Simulation summary

r²SCAN gives VGeSi [P3₂12, trigonal] a total magnetic moment per atom of 0.10 μB per atom.

r²SCAN predicts that the (100) surface of LaCuAl3 [I4mm] has an electron work function of 3.91 eV.